Formula	Space group	System	Functional	Result	measured
C15 TiCo2	Fd-3m	-	PET-MAD-S 1.6 (machine-learned potential)	lowest optical phonon at the zone centre (negative if imaginary) 39.25 cm⁻¹	-
γ′-trinickel aluminide	-	under biaxial strain of +1.6% in the (001) plane	r2SCAN meta-GGA	lowest optical phonon at the zone centre (negative if imaginary) 207.1 cm⁻¹	-
Rb4I3BrF4	Amm2	+1% uniaxial strain along [001]	GGA-PBEsol	lowest optical phonon at the zone centre (negative if imaginary) 31.27 cm⁻¹; mean electronic relative permittivity 3.041; long-wavelength refractive index (mean over directions) 1.744	-
ScInSi2	P-3m1	-	GGA-PBEsol	lowest optical phonon at the zone centre (negative if imaginary) 64.11 cm⁻¹	-
RbKAuAs	Ama2	3 GPa	GGA-PBEsol	lowest optical phonon at the zone centre (negative if imaginary) 48.42 cm⁻¹	-
MoNi₃	Pm3̄n	-	GGA-PBEsol	lowest optical phonon at the zone centre (negative if imaginary) 106.4 cm⁻¹	-
In4AlN2As3	R3m	-	GGA-PBEsol	lowest optical phonon at the zone centre (negative if imaginary) 27.84 cm⁻¹	-
Ni₂CuIn	Pmmm	-	SevenNet-0 (machine-learned potential)	lowest optical phonon at the zone centre (negative if imaginary) 95.34 cm⁻¹	-
cubic aluminum nitride	F4̄3m	-1% uniaxial strain parallel to [110]	r2SCAN meta-GGA	lowest optical phonon at the zone centre (negative if imaginary) 663.5 cm⁻¹; mean electronic relative permittivity 4.248; long-wavelength refractive index (mean over directions) 2.061	unstrained AlN (wurtzite, P63mc): refractive index 2.15 (300 K, infrared); unstrained AlN (zinc blende, F-43m): electronic permittivity 4.2
Ba₂HfSe₄	I4/mmm	under biaxial strain of +1.5% in the (001) plane	r2SCAN meta-GGA	lowest optical phonon at the zone centre (negative if imaginary) 22.61 cm⁻¹	-
In2AlAs2Sb	P3m1	on the lattice of In2AlP2Sb	r2SCAN meta-GGA	lowest optical phonon at the zone centre (negative if imaginary) 31.62 cm⁻¹	-
Cd3Hg2Se5	R3m	-	PET-OMAD-S (machine-learned potential)	lowest optical phonon at the zone centre (negative if imaginary) 17.91 cm⁻¹	-